DFT results

Calculations on I4/mmm TiAl3(101) on P4/mbm Hf3Ge2(100), fit 2 with r2SCAN+rVV10 yield a work of separation of 3.45 J/m², a shortest distance across of 2.34 Å and a contact potential of 1.02 eV.

With r2SCAN+rVV10, we obtain for Sr-ended cubic perovskite-type SrVO3(001) with a Ta(110) overlayer (remark: this method failed its lab check) a work of separation of 1.86 J/m², a work of adhesion (at most twice the metal's surface energy) of 1.86 J/m² and a contact angle of 110 degrees.

With r2SCAN+rVV10, we obtain for La(111) [Fm-3m]/Zr2N2S(0001) [P63/mmc] (remark: this method failed a lab check: work of separation) a work of separation of 2.95 J/m².

With r2SCAN+rVV10, we obtain for MoSi2(001) [I4/mmm]/Ca3SiO(100) [Pnma], fit 2 (remark: this method failed a lab check: work of separation) a work of separation of 1.49 J/m².

Calculations on Fm-3m SnTe(100) on I4/mmm K2MgH4(001) with r2SCAN+rVV10 yield a work of separation of 0.276 J/m², a shortest distance across of 3.22 Å and an interface dipole of 0.966 eV.

Calculations on rock salt-type KCl(110) with a Be(0001) overlayer with r2SCAN+rVV10 (remark: this method failed a lab check: a work of adhesion's change between two substrates) yield a work of separation of 0.31 J/m², a work of adhesion (at most twice the metal's surface energy) of 0.31 J/m² and a contact angle of 148 degrees.

With r2SCAN+rVV10, we obtain for Nb4N5(001) [I4/m]/SiC2N4(100) [Pn-3m] (remark: this method failed a lab check: work of separation) a work of separation of 0.95 J/m².

With r2SCAN+rVV10, we obtain for ScTaO4(110) [P2/c]/ZnTiO3(10-14) [R-3] a work of separation of 1.76 J/m², a shortest distance across of 1.98 Å and an interface dipole of 0.136 eV.

With r2SCAN+rVV10, we obtain for Tl(10-10) [P63/mmc]/LiTl(110) [Pm-3m] a work of separation of 0.912 J/m², a shortest distance across of 2.81 Å and a contact potential of -0.00398 eV.

Calculations on P42/mnm TiO2(110) on I41/amd HfSiO4(101), fit 3 with r2SCAN+rVV10 yield a work of separation of 0.888 J/m², a shortest distance across of 1.89 Å and an interface dipole of 0.607 eV.

With r2SCAN+rVV10, we obtain for TiB2(10-12) [P6/mmm]/Zr3AlN(021) [Cmcm] a work of separation of 4.67 J/m², a shortest distance across of 2.19 Å and a contact potential of 1.08 eV.

Calculations on Ca2Si(011) [Pnma]/BaCu4S3(010) [Cmcm] with r2SCAN+rVV10 yield a work of separation of 1.10 J/m², a shortest distance across of 2.65 Å and an interface dipole of -0.01 eV.